DFT results

Calculations on monoclinic YIn3N4 (Cm) with r2SCAN yield a unit cell volume of 259.5 Å³ and a number of formula units Z of 2.
Calculations on SrO (P4/nmm) with RPBE (remark: doubtful: it relaxed to a cell whose proportions differ from the given one's by over 8%) yield a unit cell volume (Z = 2) of 81.34 Å³ and a volume per atom of 20.33 Å³.